At the PBEsol+DMFT level, VMoS2Se2 (space group P-6m2, hexagonal) shows a linear specific heat coefficient γ of 14.478 mJ/(mol K²).
According to r²SCAN, Ca3LaRh2 (space group C2/m, monoclinic) has a ΔE_hull of 87 meV atom⁻¹, a cohesive energy of 3.90 eV atom⁻¹, a total DOS at the Fermi energy of 0.55 per eV per atom, an unrenormalised electronic heat capacity coefficient of 7.80 mJ/(mol K²) and a mass density of 4.79 g/cc.
At the PBEsol level, AlIn5N6 (space group R3, rhombohedral) shows a lowest zone-centre optic mode frequency (negative when imaginary) of 89.48 1/cm, an average linear thermal expansion coefficient at 300 K of 3.719 ×10⁻⁶ K⁻¹, an overall Grueneisen parameter (T = 300 K) of 0.739, a heat capacity Cp at 300 K of 228.4 J/(mol K) and a S at 298.15 K of 248.8 J/(mol K).
At the r²SCAN level, Ba2Pd4AlSn (space group P-3m1, trigonal) shows a ΔE_hull of 68 meV atom⁻¹, a cohesive energy of 4.13 eV atom⁻¹, a total DOS at the Fermi energy of 0.54 per eV per atom, an unrenormalised electronic heat capacity coefficient of 10.24 mJ/(mol K²), a mass density of 7.01 g/cc and a formation enthalpy with spin-orbit coupling of -0.716 eV atom⁻¹.
At the r²SCAN level, LaPt3In2 (space group Pnma, orthorhombic) shows a ΔE_hull of 0.0 meV atom⁻¹, a cohesive energy of 5.19 eV atom⁻¹, a total DOS at the Fermi energy of 0.34 per eV per atom, an unrenormalised electronic heat capacity coefficient of 4.80 mJ/(mol K²), a mass density of 13.04 g/cc and a formation enthalpy with spin-orbit coupling of -0.862 eV atom⁻¹.
At the r²SCAN level, CuGa2Al (space group P21/m, monoclinic) shows a ΔE_hull of 127 meV atom⁻¹, a cohesive energy of 3.29 eV atom⁻¹, a total DOS at the Fermi energy of 0.27 per eV per atom, an unrenormalised electronic heat capacity coefficient of 2.56 mJ/(mol K²) and a mass density of 6.10 g/cc.
At the PBEsol+DMFT level, Au5NiAs (space group P4/mmm, tetragonal) shows a linear specific heat coefficient γ of 16.317 mJ/(mol K²).
At the r²SCAN level, YbAg (space group Pm-3m) shows a ΔE_hull of 0.0 meV atom⁻¹, a cohesive energy of 2.79 eV atom⁻¹, a total DOS at the Fermi energy of 1.02 per eV per atom, an unrenormalised electronic heat capacity coefficient of 4.80 mJ/(mol K²), a mass density of 9.86 g/cc and a formation enthalpy with spin-orbit coupling of -0.353 eV atom⁻¹. In the lab, it shows a density of 9.36 g/cm³ (high-temperature form, CsCl type, X-ray density, X-ray diffraction).
According to r²SCAN, Ni2IrZn4 (space group I4/mmm) has a ΔE_hull of 37 meV atom⁻¹, a cohesive energy of 3.42 eV atom⁻¹, a total DOS at the Fermi energy of 0.34 per eV per atom, an unrenormalised electronic heat capacity coefficient of 5.67 mJ/(mol K²), a mass density of 9.85 g/cc and a formation enthalpy with spin-orbit coupling of -0.231 eV atom⁻¹.
According to PBEsol+DMFT, NbO2 (niobium dioxide) (space group P42/mnm, tetragonal) (on the lattice of TiO2) has a linear specific heat coefficient γ of 5.115 mJ/(mol K²).
At the r²SCAN level, KScS2 (space group R-3m, rhombohedral) shows a constant-volume heat capacity at 50 K of 19.2 J/(mol K), a constant-volume heat capacity at 100 K of 54.4 J/(mol K), a constant-volume heat capacity at 200 K of 83.6 J/(mol K), a constant-volume heat capacity at 298 K of 92.0 J/(mol K), a constant-volume heat capacity at 600 K of 97.6 J/(mol K) and a constant-volume heat capacity at 1000 K of 99.2 J/(mol K).
According to r²SCAN+rVV10, (H3O)2ZrF6 (space group C2/c) has a phonon entropy Sph(50 K) of 18 J/(mol K), a phonon entropy Sph(100 K) of 58 J/(mol K), a phonon entropy Sph(200 K) of 147 J/(mol K), a phonon entropy Sph(298 K) of 224 J/(mol K), a phonon entropy Sph(600 K) of 394 J/(mol K) and a phonon entropy Sph(1000 K) of 544 J/(mol K).